Calculated properties

Q: What does r2SCAN give for RuZrY in P-62m?
A: The field gradient Vzz (Y) is 3.00 ×10²¹ V/m², the field gradient's asymmetry (Y) is 0.72, the field gradient Vzz (Zr) is 2.92 ×10²¹ V/m², the field gradient's asymmetry (Zr) is 0.30, the quadrupole coupling size (Zr) is 12.4 MHz and the highest NQR line (Zr) is 3.66 MHz.

Task: estimate the r2SCAN result for ScTi2ZnN in P4/mmm.
Answer: field gradient Vzz (Sc) -5.69 ×10²¹ V/m², field gradient's asymmetry (Sc) 0.00, quadrupole coupling size (Sc) 30.3 MHz, highest NQR line (Sc) 6.49 MHz, field gradient Vzz (Ti) -9.66 ×10²¹ V/m² and field gradient's asymmetry (Ti) 0.28

Task: estimate the r2SCAN result for AlTa2Ti in P4/mmm.
Answer: field gradient Vzz (Ti) -6.82 ×10²¹ V/m², field gradient's asymmetry (Ti) 0.00, quadrupole coupling size (Ti) 40.7 MHz, highest NQR line (Ti) 8.73 MHz, field gradient Vzz (Ta) 9.38 ×10²¹ V/m² and field gradient's asymmetry (Ta) 0.45

Q: What does r2SCAN give for Mo6V3Ta in P-1?
A: The field gradient Vzz (Ta) is 5.27 ×10²¹ V/m², the field gradient's asymmetry (Ta) is 0.27, the quadrupole coupling size (Ta) is 404 MHz and the highest NQR line (Ta) is 85.8 MHz.

Task: estimate the r²SCAN+rVV10 result for CsTlPbBr6 in P312.
Answer: field gradient Vzz (Cs) -1.66 ×10²¹ V/m², field gradient's asymmetry (Cs) 0.00, quadrupole coupling size (Cs) 0.137 MHz, highest NQR line (Cs) 0.029 MHz, field gradient Vzz (Tl) -1.87 ×10²¹ V/m² and field gradient's asymmetry (Tl) 0.00

Q: What does r2SCAN give for Bi2MoTi4 in I4/mcm?
A: The field gradient Vzz (Ti) is 2.27 ×10²¹ V/m², the field gradient's asymmetry (Ti) is 0.20, the quadrupole coupling size (Ti) is 13.6 MHz, the highest NQR line (Ti) is 2.90 MHz, the field gradient Vzz (Mo) is 7.64 ×10²¹ V/m² and the field gradient's asymmetry (Mo) is 0.00.

Q: What does r2SCAN give for SrRh6SiBi3 in P-6m2?
A: The field gradient Vzz (Sr) is -0.62 ×10²¹ V/m², the field gradient's asymmetry (Sr) is 0.00, the quadrupole coupling size (Sr) is 4.56 MHz, the highest NQR line (Sr) is 0.760 MHz, the field gradient Vzz (Si) is 0.25 ×10²¹ V/m² and the field gradient's asymmetry (Si) is 0.00.

Task: estimate the r2SCAN result for V3AlB4 in Pmmm.
Answer: field gradient Vzz (Al) -0.59 ×10²¹ V/m², field gradient's asymmetry (Al) 0.22, quadrupole coupling size (Al) 2.11 MHz and highest NQR line (Al) 0.627 MHz

Q: What does r2SCAN give for NiCu2Te4 in Imma?
A: The field gradient Vzz (Ni) is -1.99 ×10²¹ V/m², the field gradient's asymmetry (Ni) is 0.06, the quadrupole coupling size (Ni) is 7.79 MHz and the highest NQR line (Ni) is 3.90 MHz.

Task: estimate the r2SCAN result for Ni6Sn2Si in P-62m.
Answer: field gradient Vzz (Sn) 12.8 ×10²¹ V/m², field gradient's asymmetry (Sn) 0.00, field gradient Vzz (Si) -0.25 ×10²¹ V/m² and field gradient's asymmetry (Si) 0.00

Task: estimate the r²SCAN+rVV10 result for ordered Cs0.375Rb0.625H in R-3m.
Answer: field gradient Vzz (Cs) -3.11 ×10²¹ V/m², field gradient's asymmetry (Cs) 0.97, quadrupole coupling size (Cs) 0.258 MHz and highest NQR line (Cs) 0.050 MHz

Q: What does r2SCAN give for Rh2La3Ca2 in C2/m?
A: The field gradient Vzz (Ca) is 2.75 ×10²¹ V/m², the field gradient's asymmetry (Ca) is 0.37, the quadrupole coupling size (Ca) is 2.71 MHz, the highest NQR line (Ca) is 0.573 MHz, the field gradient Vzz (Rh) is -4.19 ×10²¹ V/m² and the field gradient's asymmetry (Rh) is 0.21.